Simulation summary

We ran r²SCAN on the (001) face of NbCoAs (Pnma) (outermost layer Co, subsurface As) and found that its work function is 4.23 eV.